First-principles data

According to r2SCAN, PdSe<sub>2</sub>S<sub>2</sub> (P-1) has a second-order elastic constant C<sub>24</sub> of -5.7 GPa, a second-order elastic constant C<sub>25</sub> of 5.8 GPa, a second-order elastic constant C<sub>26</sub> of 6.1 GPa, a second-order elastic constant C<sub>34</sub> of -14.8 GPa, a second-order elastic constant C<sub>35</sub> of -5.1 GPa and a second-order elastic constant C<sub>36</sub> of -4.3 GPa.
At the r2SCAN level, scandium niobate (Pnc2) shows a second-order elastic constant C<sub>11</sub> of 294 GPa, a second-order elastic constant C<sub>12</sub> of 151 GPa, a second-order elastic constant C<sub>13</sub> of 83.6 GPa, a second-order elastic constant C<sub>22</sub> of 273 GPa, a second-order elastic constant C<sub>23</sub> of 140 GPa and a second-order elastic constant C<sub>33</sub> of 224 GPa.